Calculated properties

magnesium zinc vanadium oxide Mg₂ZnV₂O₈ (C2/m, No. 12) | AM05 | volume of the unit cell: 287.7 Å³ | number of atoms in the cell: 26
Nb₂Ta₂BC (P3̄m1, No. 164) | PET-OMAD-S (machine-learned potential) | cell volume: 84.41 Å³ | number of atoms in the cell: 6 | volume per atom: 14.07 Å³
ordered In₀.₈Al₀.₂P (I4̄m2, No. 119) | DFT-HSE06 | cell volume V: 490.2 Å³ | number of atoms in the cell: 20
Rb₂GeCl₆ (P6₃mc, No. 186) | DFT-r2SCAN | unit cell volume: 495.7 Å³ | number of atoms in the cell: 18 | volume per atom: 27.54 Å³
ZnPb5Se6 (C2/m) | DFT-r2SCAN | volume of the unit cell (Z = 2): 667.1 Å³ | volume per atom: 27.79 Å³
SnHfSrBaO₆ (F4̄3m, No. 216) | DFT-HSE06 | cell volume: 558.0 Å³ | number of formula units Z: 4 | volume per atom: 13.95 Å³
MgHfNi₄ intermetallic (F4̄3m, No. 216) | revTPSS | unit cell volume (24 atoms): 307.4 Å³
lithium tantalum niobium oxide LiTaNb₂O₈ (Cm, No. 8) | SevenNet-0 (machine-learned potential) | unit cell volume: 333.7 Å³ | number of formula units Z: 2
famatinite-type Cu₃AsSe₄ | HISS | volume of the unit cell: 342.3 Å³ | number of formula units Z: 2 | volume per atom: 21.40 Å³
potassium silver hydride KAgH₂ (C2/m, No. 12) | PET-OMAD-S (machine-learned potential) | cell volume (16 atoms): 300.5 Å³ | volume per atom: 18.78 Å³
gold indium chloride AuInCl₄ (C2/m, No. 12) | PBE+D3(BJ) | volume of the conventional unit cell: 308.3 Å³ | number of atoms in the cell: 12
ZnPuF₆·3H₂O (P1̄, No. 2) | r²SCAN+U | unit cell volume (Z = 2): 328.4 Å³ | volume per atom: 9.660 Å³
hafnium tantalum germanide HfTaGe (Fmmm, No. 69) | DFT-PBEsol | unit cell volume (Z = 8): 419.5 Å³
ScPtCuZn intermetallic (F4̄3m, No. 216) | r²SCAN+SOC | volume of the conventional unit cell: 243.9 Å³ | number of atoms in the cell: 16
LaCuPb (P63mc) | PET-OMAD-S (machine-learned potential) | conventional cell volume (Z = 2): 146.2 Å³
scandium aluminum nitride ScAlN₂ (P4/mmm, No. 123) | DFT-PBE | conventional cell volume: 40.73 Å³ | number of formula units Z: 1 | volume per atom: 10.18 Å³
NiWP2 (P63/mmc) | DFT-PBEsol | unit-cell volume: 105.6 Å³ | number of formula units Z: 2
VSrAsO₆ (P312, No. 149) | DFT-HSE06 | volume of the unit cell: 113.3 Å³ | number of atoms in the cell: 9 | volume per atom: 12.59 Å³
ordered Sr₀.₅Ca₀.₅PbBr₄ (P2/m, No. 10) | r²SCAN+rVV10 | unit cell volume: 424.0 Å³ | number of atoms in the cell: 12
ullmannite-type IrBiSe | DFT-HSE06 | cell volume V (12 atoms): 250.6 Å³ | volume per atom: 20.88 Å³
Li₁₂Sr₄La intermetallic (P6̄m2, No. 187) | DFT-r2SCAN | cell volume V (Z = 1): 523.4 Å³
PbHg3ZnTe5 (R3m) | DFT-HSE06 | cell volume (hexagonal axes, Z = 3): 1088 Å³
Bi₂LiSbO₆ (R3, No. 146) | r²SCANh | volume of the conventional unit cell (hexagonal axes, Z = 3): 395.7 Å³
BeZnSnPbBi4 (I-4) | DFT-HSE06 | volume of the conventional unit cell: 531.6 Å³ | number of formula units Z: 2 | volume per atom: 33.22 Å³